DFT results

crystal & space group & system & method & upper cut-off frequency enclosing 50% of the integrated spectral thermal conductivity κ(ω) for 100 nm grains [cm-1] & upper cut-off frequency enclosing 90% of the integrated spectral thermal conductivity κ(ω) for 100 nm grains [cm-1] \\
\hline
CuKTe & #194 & at 300 K & r²SCAN+rVV10 & 60 & 111 \\
Cu2K3O4 & #63 & at 600 K & r2SCAN & 67 & 380 \\
BiPdSbO6 & P-31c & at 600 K & r2SCAN & 75 & 268 \\
Pt2PdZnO6 & #65 & at 300 K & r2SCAN & 118 & 367 \\